- Sb2OSe2 (C2/m): r2SCAN+rVV10 antimony phonon band centre 119 cm⁻¹, oxygen phonon band centre 403 cm⁻¹, selenium phonon band centre 129 cm⁻¹